Calculated properties

crystal	space group	functional	result
PtSnS₄	P2/m	r2SCAN+rVV10	elastic stiffness C44 10.5 GPa; elastic stiffness C55 14.6 GPa; elastic stiffness C66 61.2 GPa; elastic stiffness C15 6.6 GPa; elastic stiffness C25 -6.5 GPa; elastic stiffness C35 1.0 GPa
sodium plumbite (Na₂PbO₂)	Pbcn	r²SCAN	elastic stiffness C11 45.2 GPa; elastic stiffness C12 12.0 GPa; elastic stiffness C13 11.7 GPa; elastic stiffness C22 82.5 GPa; elastic stiffness C23 31.6 GPa; elastic stiffness C33 84.4 GPa
Ti₆FeSb₂	P6̄2m	r²SCAN	elastic stiffness C11 189 GPa; elastic stiffness C12 106 GPa; elastic stiffness C13 88.4 GPa; elastic stiffness C33 169 GPa; elastic stiffness C44 85.3 GPa
CuZnP4O12	C2/c	r²SCAN	elastic stiffness C46 -1.7 GPa
scandium digermanide (ScGe₂)	I4₁/amd	r²SCAN	elastic stiffness C11 177 GPa; elastic stiffness C12 62.4 GPa; elastic stiffness C13 53.3 GPa; elastic stiffness C33 109 GPa; elastic stiffness C44 64.7 GPa; elastic stiffness C66 86.5 GPa
Na2Er2B2TeO10	P21/c	r²SCAN	elastic stiffness C44 49.1 GPa; elastic stiffness C55 46.0 GPa; elastic stiffness C66 50.3 GPa; elastic stiffness C15 -3.2 GPa; elastic stiffness C25 9.2 GPa; elastic stiffness C35 -35.6 GPa
Mg2Ta2O7	P-1	r²SCAN	elastic stiffness C11 194 GPa; elastic stiffness C12 65.9 GPa; elastic stiffness C13 78.2 GPa; elastic stiffness C22 209 GPa; elastic stiffness C23 91.2 GPa; elastic stiffness C33 227 GPa
ordered ZnTe₀.₅Se₀.₅	P4̄m2	r2SCAN+rVV10 and r2SCAN	elastic stiffness C11 103 GPa; elastic stiffness C12 27.7 GPa; elastic stiffness C13 47.8 GPa; elastic stiffness C33 81.0 GPa; elastic stiffness C44 36.5 GPa; elastic stiffness C66 17.2 GPa